Computed values

When Ta2Co9Ni [P4/mmm] is calculated with LDA (remark: another spin order may be lower), the magnetic moment per formula unit is 8.55 μB.
When RbGaSi7Te12 [P1] is calculated with PBEsol, the magnetic moment per formula unit is 0.00 μB.
We ran r²SCAN on Rh2FeAl [P4/mmm] and found that its magnetic moment per formula unit is 4.47 μB.
When CrPt6As [P4/mmm] is calculated with HLE17 (remark: another spin order may be lower), the magnetic moment per formula unit is 4.52 μB.
When ErSb24As7S48 [Cm] is calculated with r²SCAN+rVV10 (remark: 4f moments left out), the magnetic moment per formula unit is 0.00 μB.
When Ba3SrYb2Re2O12 [Cm] is calculated with r²SCAN, the magnetic moment per formula unit is 2.0 μB.
When TlCr3S5 [C2/m] is calculated with r²SCAN (remark: the magnetic order is undecided), the magnetic moment per formula unit is 0.00 μB.
We ran r²SCAN+U on Y2CuO4 [I4/mmm] and found that its magnetic moment per formula unit is 0.00 μB.
When Mn4Cu2CdP4 [Pmm2] is calculated with r²SCAN, the magnetic moment per formula unit is 0.00 μB.
We ran r²SCAN on Ca3Ta2O8 [I4_1/a] and found that its magnetic moment per formula unit is 0.00 μB.
We ran r²SCAN on Ti2Ag [Cmcm] and found that its magnetic moment per formula unit is 0.00 μB.
We ran r²SCAN on hexagonal BaVS3 [P63/mmc] and found that its magnetic moment per formula unit is 0.99 μB.
When YZnGa [P63mc] is calculated with r²SCAN, the magnetic moment per formula unit is 0.00 μB.
We ran PBE on Mg3Ti2B10 [Cmmm] and found that its magnetic moment per formula unit is 0.00 μB.
When La5Pd5Cu2 [C2/m] is calculated with r²SCAN, the magnetic moment per formula unit is 0.00 μB.
We ran r²SCAN+U on erbium orthovanadate (ErVO4) [I4_1/amd] (remark: 4f moments left out) and found that its magnetic moment per formula unit is 0.00 μB.